Simulation summary

When FeMnMo2B3 (Cmcm) (double counting: fixed, bands: r2scan, kelvin: 600) is calculated with r2SCAN+DMFT at 600 K with a fixed double counting (remark: with mostly assumed scattering), the paramagnetic PF (DMFT, 600 K) is 0.0 μW/(cm K²) and the electronic contribution to the thermal conductivity of the paramagnetic phase at 600 K (DMFT) is 20.8 W m-1 K-1.